LaP5 in P21/m (at 600 K) was studied in r²SCAN, where its median free path (heat carriers) equals 8.9 nm, its median speed (heat carriers) equals 2.4 km/s and its median lifetime (heat carriers) equals 3.4 ps. Sr<sub>3</sub>CdIrO<sub>6</sub> in R-3c, rhombohedral (at 600 K) was studied in r²SCAN, where its median free path (heat carriers) equals 10 nm, its median speed (heat carriers) equals 2.5 km/s and its median lifetime (heat carriers) equals 3.7 ps. Hg3OCl4 in P213 (at 300 K) was studied in r²SCAN, where its median free path (heat carriers) equals 12 nm, its median speed (heat carriers) equals 1.1 km/s and its median lifetime (heat carriers) equals 12 ps. Within r²SCAN, Nd<sub>2</sub>O<sub>2</sub>(O<sub>2</sub>) in C2/m, monoclinic (at 300 K) is found to have a median free path (heat carriers) of 40 nm, a median speed (heat carriers) of 2.9 km/s and a median lifetime (heat carriers) of 13 ps. Nb<sub>2</sub>NiRuSn<sub>2</sub> in I-42d, tetragonal (at 300 K) was studied in r²SCAN, where its median free path (heat carriers) equals 67 nm, its median speed (heat carriers) equals 2.8 km/s and its median lifetime (heat carriers) equals 21 ps. BaCaGe in Pnma, orthorhombic (at 300 K) was studied in r²SCAN, where its median free path (heat carriers) equals 31 nm, its median speed (heat carriers) equals 1.9 km/s and its median lifetime (heat carriers) equals 14 ps. Within r²SCAN, SrY<sub>2</sub>O<sub>4</sub> in Pnma, orthorhombic (at 600 K) is found to have a median free path (heat carriers) of 8.5 nm, a median speed (heat carriers) of 3.1 km/s and a median lifetime (heat carriers) of 2.6 ps. SrMn<sub>2</sub>As<sub>2</sub> in I4/mmm, tetragonal (at 600 K) was studied in r²SCAN, where its median free path (heat carriers) equals 4.9 nm, its median speed (heat carriers) equals 2.0 km/s and its median lifetime (heat carriers) equals 2.4 ps. NaAlP<sub>2</sub>S<sub>6</sub> in Fdd2, orthorhombic (at 600 K) was studied in r²SCAN, where its median free path (heat carriers) equals 13 nm, its median speed (heat carriers) equals 2.5 km/s and its median lifetime (heat carriers) equals 4.2 ps. Within r²SCAN, Lu2Ti2O7 in C2/m (at 300 K) is found to have a median free path (heat carriers) of 43 nm, a median speed (heat carriers) of 2.7 km/s and a median lifetime (heat carriers) of 15 ps. Sr<sub>4</sub>Ti<sub>5</sub>Si<sub>4</sub>O<sub>22</sub> in C2/m, monoclinic (at 300 K) was studied in r²SCAN, where its median free path (heat carriers) equals 25 nm, its median speed (heat carriers) equals 3.2 km/s and its median lifetime (heat carriers) equals 7.1 ps. Within r²SCAN, MoSBr in F-43m, cubic (at 300 K) is found to have a median free path (heat carriers) of 54 nm, a median speed (heat carriers) of 2.4 km/s and a median lifetime (heat carriers) of 20 ps.